We ran a fit to the RPA's screening (on r²SCAN's bands) on CaZnOS (P63mc) and found that its inverse range of the dielectric screening is 1.32 Å⁻¹.
We ran a fit to the RPA's screening (on r²SCAN's bands) on orthorhombic Be1 Li2 Se2 (Ibam) and found that its inverse range of the dielectric screening is 1.20 Å⁻¹.
When monoclinic Ca1 Ge1 O5 Ti1 (C2/c) is calculated with a fit to the RPA's screening (on r²SCAN's bands), the inverse range of the dielectric screening is 1.39 Å⁻¹.
We ran a fit to the RPA's screening (on r²SCAN's bands) on tetragonal Ba1 Cu2 O2 (I41/amd) and found that its inverse range of the dielectric screening is 1.31 Å⁻¹.